DFT results

With PBEsol, we obtain for TiAg2Na2S4 (C222) a unit cell volume (18 atoms) of 408.0 Å³.

Calculations on ScUCo3Ge (P63mc) with AM05 yield a unit-cell volume of 164.9 Å³ and a number of atoms in the cell of 12.

Calculations on SnCdO2 (P4mm) with MACE-MPA-0+D3(BJ) (machine-learned potential) yield a unit cell volume (Z = 1) of 64.22 Å³.

With r²SCAN+rVV10, we obtain for ZrCu2Tl2Te4 (C2/m) a cell volume (18 atoms) of 492.5 Å³.

With r2SCAN, we obtain for Sc4SbS3 (P6_3/mmc) a conventional cell volume of 309.8 Å³, a number of formula units Z of 2 and a volume per atom of 19.36 Å³.

Calculations on Nb4TaS8 (P6_3/mmc) with r2SCAN yield a unit cell volume (26 atoms) of 482.8 Å³.

Calculations on NbCuCo (P63/mmc) with r2SCAN yield a unit cell volume of 79.12 Å³, a number of formula units Z of 2 and a volume per atom of 13.19 Å³.

With PBE, we obtain for Pb3ZrSn2O9 (P-3m1) a cell volume of 213.9 Å³ and a number of atoms in the cell of 15.

Calculations on PdNaSb (P6_3/mmc) with PET-OMat-S (machine-learned potential) yield a unit cell volume of 122.2 Å³ and a number of atoms in the cell of 6.

With PBEsol, we obtain for ordered PbGeS0.5Se1.5 (Cmmm) a unit-cell volume (16 atoms) of 393.8 Å³.

Calculations on WV4Zr (F-43m) with PBEsol yield a volume of the conventional unit cell of 355.8 Å³ and a number of atoms in the cell of 24.

With MACE-MPA-0 (machine-learned potential), we obtain for AlAuCaSr (Amm2) a unit-cell volume (8 atoms) of 237.5 Å³.

With r2SCAN, we obtain for Pt6Zr2B (Fm-3m) a unit cell volume of 565.5 Å³ and a number of atoms in the cell of 36.

Calculations on SrAs2S4 (P1) with r²SCAN+rVV10 yield a volume of the unit cell (7 atoms) of 178.2 Å³.

Calculations on spinel Fe2MgO4 with r²SCAN+U yield a unit-cell volume of 607.0 Å³ and a number of atoms in the cell of 56.

With r²SCAN+U, we obtain for MoNi2O5 (P1) a unit cell volume of 341.8 Å³, a number of formula units Z of 4 and a volume per atom of 10.68 Å³.